First-principles data

ZrSc2N3 [Immm, #71], temperature: 1600 | PET-MAD, by classical dynamics | mean linear thermal expansion from 300 K to 1600 K in dynamics under a universal potential 9.8 10⁻⁶/K